First-principles data

CoAsTe (P2_1/c, no. 14)
functional: r²SCAN
bulk over shear modulus: 1.35
longitudinal sound speed: 5.34 km/s
transverse sound speed: 3.26 km/s
mean sound speed: 3.60 km/s
Debye temperature: 406 K
minimum lattice thermal conductivity: 0.95 W/(m K)

TiSiO4 (P-42_1m, no. 113), (100) surface plane, slab thickness = 4.4 Å
functional: PBEsol+DMFT
largest lasting moment of a d shell in the paramagnet: 0.000 μB
largest instantaneous moment of a d shell: 1.186 μB

Y2MnSnO6 (R3)
functional: r2SCAN+U shifted to the HSE06 gap
refractive index at 589 nm (across c): 2.01
refractive index at 589 nm (along c): 1.96

wolframite-type MgWO4 (P2/c, no. 13)
functional: r²SCAN
theoretical band gap: 3.80 eV
experiment: band gap 4.06 eV (wolframite, direct, optical absorption)

TiTa5Al2 (P-4m2)
functional: AM05
formation energy: -0.12 eV per atom

In2TeS5 (P1)
functional: r2SCAN and r2SCAN+rVV10
largest Pockels coefficient: 10.4 pm/V
largest n3r: 168 pm/V
largest n3r over the permittivity along the field: 13.2 pm/V

Mg4RhPtSn2 (P-6m2, no. 187)
functional: r²SCAN
reflectance (450 nm): 46 %
reflectance (550 nm): 49 %
reflectance (633 nm): 52 %
reflectance (650 nm): 52 %

Ba3Sb2O (Pbam, no. 55)
functional: r2SCAN+rVV10
theoretical least direct gap: 0.75 eV
theoretical band gap with spin-orbit coupling: 0.61 eV

Al3PAsSb (Cm, no. 8), under 1.5 GPa pressure
functional: GGA-PBEsol
remark: without LO-TO splitting
highest zone-center phonon frequency: 425 cm⁻¹

C18H8N4Se2Te2 (P-1, no. 2)
functional: r2SCAN+rVV10
interband ε2 (3 eV): 1.2
interband ε2 (5 eV): 3.0

CoAgTe4 (P2/m)
functional: BEEF-vdW
remark: without LO-TO splitting
highest zone-center phonon frequency: 224 cm⁻¹

BaYCuCoO5 (P4/nmm, no. 129)
functional: r2SCAN+U
hole mass (in the ab plane): 0.61 m_e

CoTlSi (P2_1/m, no. 11)
functional: HSE
volume: 16.4 Å³ per atom

BaMg3GeN4 (Cm, no. 8)
functional: r²SCAN
elastic constant (C44): 76.5 GPa
elastic constant (C55): 83.3 GPa
elastic constant (C66): 84.6 GPa
elastic constant (C15): 2.1 GPa
elastic constant (C25): 0.2 GPa
elastic constant (C35): -7.9 GPa

SrLa2Sn9 (P4/mmm)
functional: r²SCAN
mean Bader charge (Sr): 1.28 e
mean Bader charge (La): 1.34 e
mean Bader charge (Sn): -0.44 e

Fm-3m CaF2(111) on P-3m1 BaMg2Bi2(0001)
functional: r2SCAN+rVV10 with HSE06 band edges
valence offset (film less substrate): -7.67 eV
conduction offset (film less substrate): 1.26 eV